With HSE06, we obtain for an aluminum self-interstitial (Al_i) in zincblende aluminium phosphide (No. 216) a zero-phonon transition energy for hole capture by the q = +2 defect of 0.88 eV, a relaxation energy E_rel (hole capture, initial charge +2) of 0.15 eV, an emission maximum assuming radiative hole capture by a center of charge +2 of 0.73 eV and a free-to-bound emission linewidth at 300 K (hole capture in charge state +2) of 0.21 eV.

Calculations on monolayer PtTe2 on graphite with r²SCAN+rVV10 yield an unrelaxed work of adhesion of 0.297 J/m^2, a monolayer–substrate separation of 3.629 angstrom, a WF of the contact of 4.116 eV and a vacuum level change (sheet-covered minus bare surface) of 0.341 eV.

With r2SCAN, we obtain for LaRuSbO (P4/nmm) a lightness in the CIE L*a*b* color space of 70, an a* coordinate in CIELAB color space of 13, a b* coordinate in CIELAB colour space of 3 and a CIELAB chroma of 14.

With HSE06, we obtain for tetragonal Sn2Ga2SrBa (No. 99) a formation energy of -0.41 eV per atom.

With r²SCAN+SOC, we obtain for NiRhPt2 (Cmmm) a magnetic hardness parameter √(K/(μ₀M_s²)) of 4.73, a theoretical (BH)_max of 32 kJ/m³ and a spin magnetization μ₀M of 0.40 T.

With r²SCAN+rVV10, we obtain for tetragonal AgYTe2 (No. 113) an Ag-site Vzz of 4.43 ×10²¹ V/m², an Ag quadrupolar asymmetry parameter ηQ of 0.00, an Y-site Vzz of -1.23 ×10²¹ V/m², an Y quadrupolar asymmetry parameter ηQ of 0.63, a Te-site Vzz of 12.4 ×10²¹ V/m² and a Te quadrupolar asymmetry parameter ηQ of 0.87.

With HSE06, we obtain for O on As's site in Mg2SnSiAs4 (I-4) a (1+/0) CTL above the VBM of 0.70 eV, a donor ionization energy (1+/0) of 1.19 eV, an acceptor ionization energy (0/1−) of 0.88 eV and a (0/1−) CTL below the CBM of 1.01 eV.

Calculations on the Fm-3m LiCl(100)/Pm-3m Ca3BiN(100) heterojunction with r²SCAN+rVV10 with HSE06 band edges yield an Ev(LiCl) - Ev(Ca3BiN) of -5.13 eV and an Ec(LiCl) - Ec(Ca3BiN) of 2.05 eV.

With PBEsol, we obtain for UFeGa5 (P4/mmm) (+1% uniaxial strain along [110]) an average volume per atom of 16.7 Å³/atom.

With r2SCAN, we obtain for hexagonal Al5Rh2 (No. 194) an axial thermal expansivity (1/a)(da/dT) at 300 K of 7.3 10⁻⁶/K, a b-axis CTE at 300 K of 7.3 10⁻⁶/K and a linear thermal expansion coefficient along the c axis at 300 K of 11.0 10⁻⁶/K.

Calculations on tetragonal Sn6InRu4 (No. 121) with r2SCAN yield a reflectance at a wavelength of 450 nm of 46 %, a reflectance at a wavelength of 550 nm of 45 %, a reflectance at a wavelength of 633 nm of 44 % and a reflectance at a wavelength of 650 nm of 44 %.

Calculations on tetragonal InAg2Sr2 (No. 127) with r2SCAN yield a lightness in the CIE L*a*b* color space of 83, an a* coordinate in CIELAB color space of -6, a b* coordinate in CIELAB colour space of 11 and a CIELAB chroma of 12.

Calculations on BaCaPBr (R3m) (on the lattice of BaCaPCl) with WC yield a theoretical energy band gap of 1.23 eV.

Calculations on AgVO3 (R-3) with r2SCAN yield a hole effective mass mh* harmonically averaged over directions of 1.970 m_0.

Calculations on Pnma SnSe(100) on Fm-3m ZrO2(111) with r²SCAN+rVV10 yield a work of separation per unit area of 0.43 J/m^2, a shortest nearest-neighbor distance across the interface of 2.82 angstrom and a dipole-induced potential shift at the interface of -0.16 eV.

Calculations on NiSeO2 (P1) (at 600 K) with r²SCAN+U yield a Λ_median of heat-carrying phonons of 15 nm, a median group velocity of heat-carrying phonons of 2.4 km/s and a median heat-carrier lifetime of 5.2 ps.

Calculations on orthorhombic technetium(III) bromide (TcBr3) (No. 59) with r²SCAN+rVV10 yield a ΔE_hull of 31 meV per atom, an E_coh of 3.27 eV per atom and a density of 5.14 g/cm³.

Calculations on substitutional selenium (Se_Te) in t-tellurium (in the growth environment that most promotes this defect) with r²SCAN+rVV10 with HSE06 band edges yield a formation energy in the 0 charge state with the Fermi level at the valence band maximum of 0.04 eV and a formation energy in the -1 charge state with the Fermi level at the valence band maximum of 1.02 eV.

With r2SCAN, we obtain for tetragonal Nb4ScC4 (No. 87) a Sc-site Vzz of 7.00 ×10²¹ V/m², a Sc quadrupolar asymmetry parameter ηQ of 0.00, a magnitude of the Sc quadrupole coupling constant of 37.3 MHz, a Sc NQR frequency ν_NQR (highest line) of 7.98 MHz, a Nb-site Vzz of 5.87 ×10²¹ V/m² and a Nb quadrupolar asymmetry parameter ηQ of 0.07.

Calculations on bcc vanadium metal with EV93 yield an electronic DOS in a window of about ±0.2 eV centered on the Fermi energy of 1.762 states/eV per atom and an avg. Fermi velocity vF of 3.942 10⁵ m/s.

Calculations on Mn3Br7Cl (P3m1) with r²SCAN+U+rVV10 yield a formation energy of -1.01 eV per atom.

With r²SCAN with the gap of HSE06, with independent particles, we obtain for orthorhombic zirconium(IV) molybdate a 532 nm k value of the film of 0.00 and an index of refraction of the film at 532 nm of 1.98.

Calculations on monoclinic UNiLiS3 (No. 11) with r2SCAN yield an electronic density of states N(EF) with SO coupling of 0.33 per eV per atom.

Calculations on tetragonal Zn2CdSrO4 (No. 121) (temperature: 300) with Boltzmann equation in PET-MAD, on a structure that the potential relaxed and DFT didn't yield an average κL at 300 K (MLIP, BTE) of 6.02 W/mK, a highest principal lattice thermal conductivity at 300 K from the Peierls–Boltzmann equation with a machine-learned force field of 6.95 W/mK, a lattice contribution to the thermal conductivity at 300 K, minimized over direction (Boltzmann equation, ML interatomic potential) of 4.15 W/mK, a MLIP-based Boltzmann-transport lattice thermal conductivity anisotropy (highest/lowest direction) at 300 K of 1.67, an average lattice thermal conductivity without isotope scattering at 300 K from the Boltzmann transport equation with a machine-learned interatomic potential of 6.11 W/mK and an average phonon linewidth-to-frequency ratio at 300 K from the Boltzmann transport equation with a machine-learned interatomic potential of 2.50 %.

With r²SCAN+rVV10 with HSE06 band edges, we obtain for a tellurium-on-iodine substitution (Te_I) in rhombohedral scandium triiodide (ScI3) (No. 148) a zero-phonon line for electron capture in charge state 0 of 1.66 eV, a structural relaxation energy after a defect of charge 0 captures an electron of 0.41 eV, an average phonon energy for electron capture in charge state 0 of 25 meV, a lower-bound Huang-Rhys factor for capture of an electron by the defect with charge 0 of 16.4, a classical activation energy for non-radiative electron capture by a centre of charge 0 of 0.94 eV and an Eem (radiative e⁻ capture, initial charge 0) of 1.25 eV.

With r2SCAN, we obtain for Cs2MgFe(CN)6 (Fm-3m) an average second-order on-site IFC of Cs atoms of 13 N/m, an average second-order on-site IFC of Mg atoms of 157 N/m, an average second-order on-site IFC of Fe atoms of 608 N/m, an average second-order on-site IFC of C atoms of 716 N/m and an average second-order on-site IFC of N atoms of 640 N/m.

Calculations on trigonal GaNiFe (No. 156) with r2SCAN (remark: metallic, and in good metals electrons carry most of the heat) yield a bulk-to-shear modulus ratio of 2.35, a speed of sound (longitudinal) of 5.58 km/s, a shear wave velocity of 2.91 km/s, a mean sound velocity vm of 3.26 km/s, a θD of 425 K and a minimum lattice contribution to the thermal conductivity of 1.2 W/mK.

With r2SCAN, we obtain for a (0001) slab of rhombohedral CrMnK3O8 (No. 160) (spin polarization neglected) (remark: may be polar) a specific surface energy of 0.33 J/m^2.

Calculations on orthorhombic CuPdRhHf (No. 47) with r2SCAN yield an imaginary part of the interband dielectric function at 3 eV of 27 and an imaginary part of the interband dielectric function at 5 eV of 9.1.

Calculations on hexagonal Ta3SnS6 (No. 193) with r2SCAN yield a superconducting gap Δ of 0.028 meV, a London length λL of 98 nm, a coherence length in the superconducting state of 2300 nm, a phonon-enhanced Sommerfeld coefficient of 8.1 mJ/(K² mol of formula units), a DOS at EF summed over both spin channels of 0.25 per eV per atom and a ħω_p of 2.4 eV.

With r2SCAN, we obtain for SrIr6SiSb3 (P-6m2) a 4d-projected local density of states at the Fermi level per eV per strontium atom of 0.14, a 5d-projected local density of states at the Fermi level per eV per iridium atom of 0.42, a 3p-projected local density of states at the Fermi level per eV per silicon atom of 0.15, a 5s-projected local density of states at the Fermi level per eV per antimony atom of 0.027 and a 5p-projected local density of states at the Fermi level per eV per antimony atom of 0.18.

With PBEsol, we obtain for tetragonal Pd5CdAs (No. 123) a min. optical phonon freq. at Γ (imag. as negative) of 90.52 1/cm.